compound, space group, method, result
tetragonal perovskite SrSnO3, -, DFT-PBEsol, unit-cell volume 265.3 Å³; number of atoms in the cell 20; volume per atom 13.27 Å³
A15 Mo3Sn, Pm-3n, optB88-vdW, unit-cell volume (8 atoms) 135.6 Å³
As4 Pd1 Pt3 Zr3, Cm, DFT-r2SCAN, unit-cell volume 455.1 Å³; number of atoms in the cell 22
Bi1 Cl2 La1 Se2, P4mm, PBE+D3(BJ), unit-cell volume 149.1 Å³; number of atoms in the cell 6
Al1 Ga2 Te3, C2/m, r2SCAN+rVV10, unit-cell volume (24 atoms) 741.1 Å³; volume per atom 30.88 Å³
CdZnTe2, R3m, BEEF-vdW, unit-cell volume (hexagonal axes) 808.6 Å³; number of formula units Z 6
NbIr8, I4/mmm, DFT-r2SCAN, unit-cell volume 261.2 Å³; number of atoms in the cell 18
Bi5 S4 Sb1 Te5, Cm, PET-OMat-S+D3(BJ) (machine-learned potential), unit-cell volume (30 atoms) 897.9 Å³; volume per atom 29.93 Å³
Nb, -, DFT (LDA), unit-cell volume 34.45 Å³; number of atoms in the cell 2
Mg1 Te4 Zn3, Pmm2, DFT-PBE, unit-cell volume 246.0 Å³; number of atoms in the cell 8
C3 Si1, Pmma, rSCAN, unit-cell volume (Z = 2) 63.93 Å³
Ag1 Au1 Ba2 Bi2, P-6m2, MACE-MPA-0 (machine-learned potential), unit-cell volume (6 atoms) 201.2 Å³
Rh2Pt7B, P63/mmc, DFT-r2SCAN, unit-cell volume (Z = 2) 283.6 Å³
CsRbClI, R3m, DFT-PBE, unit-cell volume (hexagonal axes) 577.5 Å³; number of atoms in the cell 12; volume per atom 48.12 Å³
Mg2 S1 Te1, P3m1, PET-MAD-S 1.6 (machine-learned potential), unit-cell volume (8 atoms) 222.2 Å³
As1 In6 P4 Sb1, Cm, DFT-PBEsol, unit-cell volume 653.0 Å³; number of formula units Z 2; volume per atom 27.21 Å³
Cr5 Ir1, P4/mmm, MACE-MPA-0 (machine-learned potential), unit-cell volume 74.62 Å³; number of formula units Z 1
Al1 Ga1 P1 Se1, R3m, optB86b-vdW, unit-cell volume (hexagonal axes) 546.2 Å³; number of atoms in the cell 24
Ga2 Ge3 Na2 O12 Si1, P1, DFT-PBEsol, unit-cell volume (20 atoms) 225.2 Å³
Au2 Ca1 Si2, I4/mmm, DFT-PBE, unit-cell volume 192.8 Å³; number of atoms in the cell 10
Pb2AlTaO6, Pmm2, MACE-MPA-0 (machine-learned potential), unit-cell volume (Z = 1) 127.7 Å³
Ir1 Pt1, Pm-3m, MACE-MPA-0 (machine-learned potential), unit-cell volume (Z = 1) 31.28 Å³
In3TiSe3S2, P-3, r2SCAN+rVV10, unit-cell volume 960.1 Å³; number of atoms in the cell 36
Pd6SbTe2, I4mm, PET-MAD-S 1.6 (machine-learned potential), unit-cell volume 345.0 Å³; number of formula units Z 2